Simulation summary

Formula; Symmetry; Method; Phonon entropy at 50 K [J/(mol K)]; Phonon entropy at 100 K [J/(mol K)]; Phonon entropy at 200 K [J/(mol K)]; Phonon entropy at 298 K [J/(mol K)]; Phonon entropy at 600 K [J/(mol K)]; Phonon entropy at 1000 K [J/(mol K)]
CsLuW2O8; P2/c; r2SCAN; 36; 96; 200; 283; 461; 605